DFT results

* Ge3SnO8 (space group P2/m): PET-OMAD-S (machine-learned potential) lowest zone-centre optic mode frequency (negative when imaginary) 130.8 cm⁻¹, average linear CTE at 300 K 5.504 ppm/°C, Grüneisen constant γ at 300 K 1.187, C_p(300 K) 215.9 J/(mol K), 298.15 K entropy 190.7 J/(mol K)
* orthorhombic GeRuS (space group Pmn2₁): DFT-r2SCAN isochoric heat capacity C_V at T = 50 K 9.6 J/(mol K), isochoric heat capacity C_V at T = 100 K 32.4 J/(mol K), isochoric heat capacity C_V at T = 200 K 57.6 J/(mol K), isochoric heat capacity C_V at T = 298 K 66.0 J/(mol K), isochoric heat capacity C_V at T = 600 K 72.6 J/(mol K), isochoric heat capacity C_V at T = 1000 K 74.1 J/(mol K)